First-principles data

Calculations on Sr4Pd3Ag (space group Pmm2) with r2SCAN meta-GGA yield an E above hull of 0.0 meV/atom, an atomization energy per atom of 3.33 eV/atom, a density of states at the Fermi energy of 0.35 per eV per atom, a bare Sommerfeld coefficient of 6.64 mJ/(mol K²) and a density of 5.73 g/cm³.

Calculations on tetragonal NbRhIrZn (space group I-4m2) with r2SCAN meta-GGA yield an E above hull of 0.0 meV/atom, an atomization energy per atom of 5.71 eV/atom, a density of states at the Fermi energy of 0.32 per eV per atom, a bare Sommerfeld coefficient of 3.04 mJ/(mol K²), a density of 12.8 g/cm³ and a DFT+SOC formation energy of -0.588 eV/atom.

Calculations on monoclinic ZrTi₄Rh (space group C2/m) with r2SCAN meta-GGA yield an E above hull of 67 meV/atom, an atomization energy per atom of 5.26 eV/atom, a density of states at the Fermi energy of 0.86 per eV per atom, a bare Sommerfeld coefficient of 12.18 mJ/(mol K²) and a density of 6.17 g/cm³.

Calculations on monoclinic Y₆As₅S (space group C2/m) with r2SCAN meta-GGA yield an E above hull of 0.0 meV/atom, an atomization energy per atom of 5.43 eV/atom, a density of states at the Fermi energy of 0.16 per eV per atom, a bare Sommerfeld coefficient of 4.7 mJ/(mol K²) and a density of 5.39 g/cm³.